Computed values

rhombohedral Bi in R-3m was studied in AM05, where its conventional cell volume (hexagonal axes) equals 208.3 Å³ and its number of atoms in the cell equals 6.
Co3PtPd2 in C2/m was studied in MACE-MPA-0 (machine-learned potential), where its conventional cell volume (Z = 2) equals 161.7 Å³.
Within LAK, Mn2O3 in Pbca is found to have a conventional cell volume (80 atoms) of 859.2 Å³ and a volume per atom of 10.74 Å³.
Ta4Mn5NbNi2 in C2/m was studied in HSE06, where its conventional cell volume equals 321.4 Å³, its number of atoms in the cell equals 24 and its volume per atom equals 13.39 Å³.
Within PBEsol, Ni3Sn2In in Cmcm is found to have a conventional cell volume of 404.0 Å³ and a number of atoms in the cell of 24.
Pd5AgAu2 in Cmmm was studied in PET-MAD-S 1.6 (machine-learned potential), where its conventional cell volume (Z = 2) equals 254.3 Å³.
GaB3As2BiSb in Cm was studied in r2SCAN, where its conventional cell volume (Z = 2) equals 303.1 Å³.
Within PBE, ZnTiCS in R3m is found to have a conventional cell volume (hexagonal axes, Z = 3) of 202.0 Å³.